Calculated properties

r2SCAN+rVV10 predicts that BiIn3Te2 [P-3m1] has a net spin moment of 0.00 μB/atom.
r2SCAN+rVV10 shifted to the HSE06 gap predicts that Ca₃ZnP [Pnma, no. 62] has a computed absorption onset relative to the band gap of 0.08 eV, a direct-transition absorption onset at α = 10 × 10⁴ cm⁻¹ of 0.48 eV, a direct-transition absorption coefficient α(589 nm) of 32 per μm and an ideal solar cell efficiency η (thickness L = 0.5 μm, direct absorption) of 2.1 %.